Simulation summary

AuGe4 [Ccce], compare: elements | LDA | calculated band gap in LDA 0.00 eV